DFT results

Task: estimate the r²SCAN result for Nb3 O13 Sb3 [Cm, No. 8].
Answer: max. electronic part of the linear EO coefficient r 1.83 pm/V